Simulation summary

According to r²SCAN, Zr3CoNiIrAl3 in P-6 has a convex hull distance ΔE_hull of 17 meV/atom, a cohesive energy Ec of 5.67 eV/atom, a total DOS at the Fermi energy of 0.47 per eV per atom, an unenhanced Sommerfeld coefficient γ of 10.08 mJ/(mol K²), a density ρ of 7.52 g/cm³ and a ΔHf (incl. SOC) of -0.744 eV/atom.
According to PBEsol+DMFT, TiBr2Cl in Amm2 (biaxially strained by +1% in the (100) plane) has a γ of 16.296 mJ/(mol K²).
According to PBEsol+DMFT, the (1 1 0) surface plane of IrRhIn2 in Fm-3m (11.3 Å thick film) has a γ of 4.112 mJ/(mol K²).
According to r2SCAN, harmonic, at constant volume, ZrSnO4 in P2/c has a harmonic heat capacity CV at 298 K (r2SCAN) of 112.8 J/(mol K).
At the r²SCAN level, Ti6RhAs2 in P-62m shows a convex hull distance ΔE_hull of 62 meV/atom, a cohesive energy Ec of 5.15 eV/atom, a total DOS at the Fermi energy of 0.78 per eV per atom, an unenhanced Sommerfeld coefficient γ of 16.47 mJ/(mol K²) and a density ρ of 6.21 g/cm³.
According to PBEsol+DMFT, ScPd2Co in P4/mmm has a γ of 52.68 mJ/(mol K²).
According to r²SCAN, AuSc4TeSe2 in P2/m has a convex hull distance ΔE_hull of 80 meV/atom, a cohesive energy Ec of 4.76 eV/atom, a total DOS at the Fermi energy of 0.58 per eV per atom, an unenhanced Sommerfeld coefficient γ of 10.88 mJ/(mol K²), a density ρ of 6.25 g/cm³ and a ΔHf (incl. SOC) of -1.411 eV/atom.
According to r²SCAN, Co4Ni2Rh3 in C2/m has a convex hull distance ΔE_hull of 54 meV/atom, a cohesive energy Ec of 4.92 eV/atom, a total DOS at the Fermi energy of 0.96 per eV per atom, an unenhanced Sommerfeld coefficient γ of 20.34 mJ/(mol K²) and a density ρ of 10.2 g/cm³.
According to PBEsol+DMFT, NbMo2O6 in P4_2/mnm has a γ of 11.241 mJ/(mol K²).
According to PBEsol+DMFT, L12 NbRu3 in Pm-3m has a γ of 12.668 mJ/(mol K²).
According to r²SCAN, Ba6GaSi2 in Immm has a convex hull distance ΔE_hull of 70 meV/atom, a cohesive energy Ec of 3.05 eV/atom, a total DOS at the Fermi energy of 0.26 per eV per atom, an unenhanced Sommerfeld coefficient γ of 5.49 mJ/(mol K²) and a density ρ of 4.23 g/cm³.
At the r2SCAN+U level, K2SrNi(NO2)6 in Fm-3 shows an isochoric heat capacity CV at T = 50 K of 112 J/(mol K), an isochoric heat capacity CV at T = 100 K of 233 J/(mol K), an isochoric heat capacity CV at T = 200 K of 339 J/(mol K), an isochoric heat capacity CV at T = 298 K of 385 J/(mol K), an isochoric heat capacity CV at T = 600 K of 469 J/(mol K) and an isochoric heat capacity CV at T = 1000 K of 513 J/(mol K).